{"formula": "B2SeS2", "sg": "#15", "xc": "PET-MAD, harmonic, at constant volume, on a structure that the potential relaxed and DFT didn't", "harmonic vibrational heat capacity at T = 298 K using a machine-learning force field (MLFF) [J/(mol K)]": 89.0}